Crystal	Symmetry	Method	States at the Fermi level per eV per atom of its element (Mn 3d)	States at the Fermi level per eV per atom of its element (Pt 5d)
MnPt2	Cmcm	r2SCAN	0.22	0.65